Task: estimate the HSE06 with spin–orbit coupling result for InAsSb (Sb content 12.5%)/AlSb, pseudomorphic on Al0.5625Ga0.4375Sb(110).
Answer: conduction-band offset (AlSb minus InAs0.875Sb0.125) 1.440 eV, valence-band offset (InAs0.875Sb0.125 minus AlSb) -0.070 eV, calculated Eg(InAs0.875Sb0.125) 0.130 eV and calculated Eg(AlSb) 1.500 eV